Calculated properties

crystal  symmetry  case  method  result
Mg4Rh2PdAu  R-3m  -  r2SCAN  colour CIELAB (L*) 81; colour CIELAB (a*) 1; colour CIELAB (b*) 9; colour CIELAB (C*) 9
LaNi4Si2  I4/mcm  (101) surface, 10.3 Å film  r2SCAN  density of states within about 0.2 eV of the Fermi level 0.674 states/eV per atom
La$_4$Ge$_3$  I-43d  -  HSE06 + spin-orbit coupling  undoped conductivity over relaxation time (300 K) 4.5 ×10¹⁸ per Ω m s; undoped conductivity over relaxation time (600 K) 7.7 ×10¹⁸ per Ω m s; undoped conductivity over relaxation time (900 K) 12 ×10¹⁸ per Ω m s
zinc tantalate (ZnTa$_2$O$_6$)  Imm2  -  r2SCAN  vibrational free energy (50 K) 66 meV/atom; vibrational free energy (100 K) 64 meV/atom; vibrational free energy (200 K) 54 meV/atom; vibrational free energy (298 K) 37 meV/atom; vibrational free energy (600 K) -52 meV/atom; vibrational free energy (1000 K) -225 meV/atom
Ba$_4$Re$_2$O$_{12}$B  Cm  -  r2SCAN  energy above hull 0.0 meV/atom; cohesive energy 5.95 eV/atom; density 6.81 g/cm³; formation energy with spin-orbit coupling -2.602 eV/atom
Ti2V2C3  C2/c  -  r2SCAN  shear modulus 146 GPa; Young's modulus 356 GPa
Cu$_7$PSe$_6$  P2$_1$3  -  r2SCAN  distance to the next valence band 0.00 eV
RuV$_5$  Cmmm  -1.5% biaxial strain in the (100) plane  HISS+SOC  density of states within about 0.2 eV of the Fermi level 0.553 states/eV per atom; energy relative to the unstrained cell 7.812 meV/atom; mean in-plane stress, positive in tension -6.950 GPa
Mg$_2$Se$_3$O$_8$  P-1  -  HSE06  computed least direct gap 5.23 eV; computed band gap with spin-orbit coupling 5.23 eV
CuPt$_4$CoW$_2$  P4/mmm  -  SevenNet-0 (machine-learned potential)  formation energy -0.2 eV per atom
Pd$_3$LaGe  Imma  -  r2SCAN  formation energy -0.8 eV per atom
Ba$_6$Sb$_3$IBr$_2$  C2/m  -  r2SCAN+rVV10  mean Bader basin volume (Ba) 31.4 Å³; mean Bader basin volume (Sb) 59.2 Å³; mean Bader basin volume (I) 54.6 Å³; mean Bader basin volume (Br) 46.9 Å³